Calculated properties

r²SCAN+rVV10 gives monoclinic TlGaSe2 an electron effective mass of 0.37 electron masses.
r²SCAN+rVV10 predicts that trigonal As1 Pb1 Rb1 (P3m1, no. 156) has an electron effective mass of 0.29 electron masses.
DFT (r2SCAN) gives trigonal Ba3 O9 Pu1 Ti2 (P-3m1, no. 164) an electron effective mass of 13.00 electron masses.
HSE06 with spin-orbit coupling where it matters, over all directions gives Ba3Sn2O7 (I4/mmm) an electron effective mass of 0.38 electron masses.
r²SCAN+rVV10 gives monoclinic Se1 Te1 Zn2 (Cm, no. 8) an electron effective mass of 0.13 electron masses.
DFT (r2SCAN) predicts that monoclinic Ce1 Cu2 Se5 Sr2 (C2/m, no. 12) has an electron effective mass of 22.00 electron masses.
HSE06+D3 predicts that COTe (R3m) (+1% uniaxial strain along [11-20]) (remark: doubtful) has an electron effective mass of 1.15 electron masses.
GLLB-SC predicts that monoclinic Ge2 In2 O7 (C2/m, no. 12) (under 9 GPa pressure) has an electron effective mass of 0.32 electron masses.